Simulation summary

Q: What does r²SCAN give for S_{O} in Ga2O3 glass (site average, Fermi energy at the valence band edge, μ from orthorhombic solid S8 and O2 molecules) (remark: the same calculation in HSE06 failed its lab check; a learned potential made the glass)?
A: The defect formation energy (q = +2) is 1.01 eV, the defect formation energy (q = +1) is 2.56 eV and the defect formation energy (q = 0) is 3.06 eV.